Simulation summary

r2SCAN meta-GGA run on WRhPt3 (C2/c) finished: N_5d(EF) of W in states/(eV·W atom) = 0.74, N_4d(EF) of Rh in states/(eV·Rh atom) = 1.19, N_5d(EF) of Pt in states/(eV·Pt atom) = 0.63
r2SCAN meta-GGA run on Sc4GaGeN (Cmcm) finished: reflectivity at 450 nm = 42 %, reflectivity at 550 nm = 42 %, reflectivity at 633 nm = 48 %, reflectivity at 650 nm = 49 %
r2SCAN meta-GGA run on SrScSn (P4/nmm) finished: density of states at the Fermi level = 0.15 per eV per atom
r²SCAN+rVV10 run on Rb4CaCe3S8 (R-3m) finished: nearest-neighbour Ce–S distance = 2.82 angstrom, nearest-neighbour Ca–S distance = 2.87 angstrom, nearest-neighbour Rb–S distance = 3.31 angstrom
r2SCAN meta-GGA run on MgTiZn6 (P4/mmm) finished: nearest-neighbour Ti–Zn distance = 2.71 angstrom, Zn–Zn nearest-neighbor distance = 2.71 angstrom, nearest-neighbour Mg–Zn distance = 2.78 angstrom
r2SCAN meta-GGA run on SrPd3In3 (P63/m) finished: Pd quadrupolar coupling constant CQ (absolute value) = 158 MHz, max. NQR freq. (Pd) = 47.3 MHz, principal component of the electric field gradient at the indium site = 14.8 ×10²¹ V/m², electric field gradient asymmetry η at the indium nucleus = 0.34, In quadrupolar coupling constant CQ (absolute value) = 276 MHz, max. NQR freq. (In) = 45.5 MHz
rVV10 run on Ag2WS4 (I-42m), +1% strain applied along the [100] axis finished: lowest Γ-point phonon frequency excluding acoustic modes (imaginary reported as negative) = 41.68 cm-1
r²SCAN+rVV10 run on 2H-NbS2 (P63/mmc), neutral S vacancy, S-rich finished: ΔEf = 2.51 eV